r2SCAN predicts that triclinic Al7Ag3 (space group P-1) has a resistivity–mean free path product along the worst axis of 11.3 ×10⁻¹⁶ Ω m².